Simulation summary

## Ta2GeTe (space group P-6m2)
r2SCAN+rVV10 results
crystallographic density D_x: 12.18 g/cm³
cohesive energy of the solid: 5.93 eV per atom
D(E_F): 0.17 per eV per atom

## a-Si-N-O (40 at.% N and 20 at.% O, balance Si), Te-on-Si substitution, mean value for the sites sampled
HSE results
remark: this method missed its lab check in oxides; a learned potential made the glass; only 1 of 6 sites gave a value
ε_vert(+1→+2) − E_VBM: -0.37 eV
energy separation from the vertical +1 → +2 level up to the conduction band edge: 5.14 eV

## intermetallic Hf2ZrPt (space group P4/mmm)
GGA-PBEsol results
average DOS within approximately ±0.2 eV of the Fermi level: 0.805 states/eV per atom
mean Fermi velocity ⟨v_F⟩: 3.527 10⁵ m/s
Hill shear modulus: 60.28 GPa
isotropic Young's modulus in the Voigt–Reuss–Hill (VRH) scheme: 157.8 GPa
elastic constant C11: 224.1 GPa
elastic constant C12: 105.5 GPa

## cesium dysprosium zinc telluride CsDyZnTe3 (space group Cmcm), 300 K
r2SCAN+rVV10 results
phonon frequency below which 50% of the heat is carried for a grain size of 100 nm: 36 cm-1
phonon frequency below which 90% of the heat is carried for a grain size of 100 nm: 87 cm-1

## V4Al23 (space group P63/mmc)
r²SCAN results
u_rms,∥c(V, 298 K): 0.059 Å
root mean square atomic displacement (V, ⊥ c, 298 K): 0.061 Å
u_rms,∥c(Al, 298 K): 0.082 Å
root mean square atomic displacement (Al, ⊥ c, 298 K): 0.086 Å

## intermetallic Sr3MgAl8 (space group R3m)
r²SCAN results
N(E_F): 0.48 per eV per atom

## potassium cadmium chloride K2CdCl4 (space group C2/m)
HSE results
formation energy from the elements: -1.73 eV per atom

## intermetallic Ti2RhAl5 (space group C2/m)
PET-OMat-S (machine-learned potential) results
Hill shear modulus: 49.85 GPa
isotropic Young's modulus in the Voigt–Reuss–Hill (VRH) scheme: 131.5 GPa
ν_H: 0.319
polycrystalline longitudinal elastic wave velocity v_l: 6.516 km s⁻¹
polycrystalline shear wave velocity: 3.359 km s⁻¹
Debye temperature (elastic): 447.5 K

## Ba2O5I (space group C2)
GGA-PBEsol results
lowest ω_opt(Γ) (< 0 if imaginary): 80.66 cm-1

## intermetallic Ag3Hg (space group Pm-3m)
r2SCAN, from the Fermi surface results
direction-averaged plasma frequency: 8.19 eV

## copper beryllium fluoride CuBe2F6 (space group C2/c)
r2SCAN+U results
electric field gradient (EFG) V_zz at copper nuclei: -25.2 ×10²¹ V/m²
asymmetry parameter of the electric field gradient at Cu: 0.03
abs(C_Q) for Cu: 134 MHz
highest-frequency Cu NQR line: 67.1 MHz
electric field gradient (EFG) V_zz at beryllium nuclei: 0.16 ×10²¹ V/m²
asymmetry parameter of the electric field gradient at Be: 0.26

## sodium barium bismuth arsenide Na3Ba3Bi2As (space group P-62m)
r2SCAN+rVV10 results
electron effective mass m_n* (density of states): 0.17 m_0
N_c at 300 K: 1.8e+18 cm⁻³
energy offset of the second conduction band from the first: 0.26 eV
effective mass of holes: 0.31 m_0
hole density-of-states effective mass: 0.46 m_0
valence band effective density of states N_v at 300 K: 7.9e+18 cm⁻³

## RbBe2P3O10 (space group C2/c), at 300 K
r²SCAN results
upper cut-off frequency enclosing 50% of the integrated spectral thermal conductivity κ(ω): 82 cm-1
upper cut-off frequency enclosing 90% of the integrated spectral thermal conductivity κ(ω): 384 cm-1

## lithium silver titanium sulfide Li2Ag2TiS4 (space group I-42m)
HSE results
calculated energy band gap: 2.44 eV

## intermetallic Sr2Rh3AgSn4 (space group P-4m2)
r²SCAN results
average Bader volume of Sr: 19.3 Å^3
average Bader volume of Rh: 24.7 Å^3
average Bader volume of Ag: 22.2 Å^3
average Bader volume of Sn: 23.7 Å^3

## intermetallic Ag2In (space group P-62m), Cd-on-In substitution (site 1 of 2), sublattice concentration 1/9
GGA-PBEsol results
remark: doubtful: the k-mesh, or the interpolation on it, may be too coarse
average DOS within approximately ±0.4 eV of the Fermi level: 0.245 states/eV per atom

## molybdenum iron boride MoFe2B4 (space group Immm)
r²SCAN results
N(E_F): 0.31 per eV per atom

## intermetallic Hf2Zn (space group I4/mmm)
r²SCAN results
average interband ε₂ between 800 and 2500 nm: 20

## gamma-BiB3O6, Be-on-B substitution, Wyckoff position 4e (0.32, 0.66, 0.79), at the chemical potential limit most favorable to the defect
r2SCAN with HSE06 band edges results
remark: further charges may be stable
formation energy at the VBM for charge state +1: 1.88 eV
formation energy at the VBM for charge state 0: 1.57 eV
formation energy at the VBM for charge state -1: 2.66 eV

## Zn2PN3 (100)/rhombohedral MoS2 (0001) junction
r2SCAN+rVV10 results
ideal work of separation: 0.44 J m-2
shortest interfacial contact distance: 2.74 Å
interface dipole: 0.23 eV

## copper chromium sulfide CuCrS2 (space group R3m)
r2SCAN shifted to the HSE06 gap results
n_o(589 nm): 3.71
refractive index at 589 nm for light polarized along c: 4.12

## B11 TiAu (space group P4/nmm), at 300 K
r²SCAN results
cubic anharmonic force as a percentage of the harmonic force at classical thermal displacements: 15
percentage contribution of four-phonon processes to the scattering of heat-carrying phonons: 15
wave-like tunneling share of κ_L in percent: 0.00

## a-Zn0.3Sn0.27Al0.22Ga0.21O1.48
r2SCAN with HSE06's shift results
remark: a learned potential made the glass
refractive index (633 nm): 1.923

## CuSe2 (010)/hexagonal CdSe (10-10) junction
r2SCAN+rVV10 results
shortest interfacial contact distance: 2.75 Å
interface dipole: -0.14 eV

## TiN (001) (rock salt type) with a Bi (0001) overlayer
r2SCAN+rVV10 results
ideal work of separation: 0.70 J m-2
adhesion energy W_ad (capped at twice the metal's surface energy): 0.62 J m-2
θ_c: 0 °
separation between the metal and substrate slabs: 2.95 Å

## zinc platinum oxide Zn2PtO4 (space group Cmmm)
r²SCAN results
crystallographic density D_x: 8.13 g/cm³
signed distance to the hull of all other phases (positive above): 86 meV per atom
cohesive energy of the solid: 4.00 eV per atom

## magnesium manganese tantalum oxide Mg2MnTaO6 (space group P1), 600 K
r2SCAN+U results
κ_L,a: 3.8 W/(m K)
lattice contribution to the b-axis thermal conductivity: 3.7 W/(m K)
phonon thermal conductivity parallel to c: 4.0 W/(m K)

## intermetallic TiNiPt2 (space group I4/mmm)
r²SCAN results
reflectance dip wavelength: 740 nm
reflectance at the dip minimum: 51 %

## barium uranium titanium sulfide Ba2UTiS6 (space group C2/m)
r2SCAN+rVV10 results
abs(C_Q) for Ti: 19.1 MHz
highest-frequency Ti NQR line: 4.03 MHz

## intermetallic Rh2Pb3 (space group R-3c), (01-12) slab
r²SCAN results
specific surface energy: 0.66 J m-2

## silver copper fluoride AgCu3F7 (space group P-1)
r²SCAN results
bulk modulus: 47 GPa

## magnesium aluminum silicide MgAl2Si2 (space group P-3m1)
GGA-PBEsol results
lowest ω_opt(Γ) (< 0 if imaginary): 132.9 cm-1